Simulation summary

| Compound | Symmetry | Theory | Remark | Electro-optic tensor element r51 [pm/V] | Electro-optic tensor element r33 [pm/V] | Electro-optic tensor element r13 [pm/V] |
|---|---|---|---|---|---|---|
| Nd2AlO3N | I4mm | DFT-r2SCAN | signs depend on the cell's orientation | -4.40 | 3.10 | -1.39 |